{"compound": "FeCsSiO4", "space_group": "Pna21, No. 33", "method": "r2SCAN meta-GGA", "conventional cell volume (28 atoms) [Å³]": 485.2, "volume per atom [Å³]": 17.33}
{"compound": "HfSiO4", "space_group": "F-43m, No. 216", "method": "PET-MAD-S 1.6+D3(BJ) (machine-learned potential)", "unit cell volume [Å³]": 547.8, "number of formula units Z": 4}
{"compound": "GdPdHg", "space_group": "P-62m", "method": "r2SCAN meta-GGA", "volume of the unit cell [Å³]": 196.5, "number of atoms in the cell": 9}
{"compound": "Sn2SrCs2S4", "space_group": "C2/m, No. 12", "method": "PET-MAD-S 1.6 (machine-learned potential)", "volume of the unit cell [Å³]": 585.7, "number of formula units Z": 2}
{"compound": "zircon-type HoAsO4", "method": "r2SCAN meta-GGA", "volume of the conventional unit cell [Å³]": 309.4, "number of atoms in the cell": 24}
{"compound": "TaGaSrS5", "space_group": "C2/c, No. 15", "method": "DFT (PBEsol)", "cell volume [Å³]": 728.4, "number of atoms in the cell": 32}
{"compound": "Na2ClI", "space_group": "R-3m", "method": "DFT-LDA", "unit cell volume (hexagonal axes) [Å³]": 304.6, "number of atoms in the cell": 12}
{"compound": "ordered Si0.75Ge0.25", "space_group": "P-4m2, No. 115", "method": "DFT-LDA", "unit cell volume [Å³]": 82.12, "number of atoms in the cell": 4}
{"compound": "CoMo11", "space_group": "Immm", "method": "EAM (force field)", "conventional cell volume (Z = 2) [Å³]": 370.2, "volume per atom [Å³]": 15.42}
{"compound": "Fe2YLaCSi2", "space_group": "Cm, No. 8", "method": "HSE03", "volume of the conventional unit cell [Å³]": 227.3, "number of formula units Z": 2}
{"compound": "Tl6Cu4Ni2Pr", "space_group": "Cmm2, No. 35", "method": "DFT (PBE)", "unit cell volume [Å³]": 504.4, "number of formula units Z": 2}
{"compound": "ScBi2Na3Se6", "space_group": "C2/m, No. 12", "method": "r2SCAN+rVV10", "unit cell volume (24 atoms) [Å³]": 604.1, "volume per atom [Å³]": 25.17}
{"compound": "SnGeO2F4", "space_group": "P-1, No. 2", "method": "r2SCAN+rVV10", "volume of the conventional unit cell [Å³]": 93.68, "number of atoms in the cell": 8}
{"compound": "Ni3K2F8", "space_group": "R-3m, No. 166", "method": "r2SCAN+U", "cell volume V (hexagonal axes, 39 atoms) [Å³]": 581.1, "volume per atom [Å³]": 14.90}
{"compound": "Y12Pd6In", "space_group": "Im-3", "method": "r2SCAN meta-GGA", "unit cell volume (Z = 2) [Å³]": 992.2, "volume per atom [Å³]": 26.11}
{"compound": "Al3Ga3N3As2P", "space_group": "P31m, No. 157", "method": "PET-OMat-S (machine-learned potential)", "unit cell volume [Å³]": 200.1, "number of formula units Z": 1, "volume per atom [Å³]": 16.68}